[r²SCAN] Y2Cu (space group C2/m): unit cell volume = 307.4 Å³, number of atoms in the cell = 12